Ag7Au5 (C2/m, #12)
functional: DFT (r2SCAN)
volume of the unit cell: 421.0 Å³
number of formula units Z: 2
volume per atom: 17.54 Å³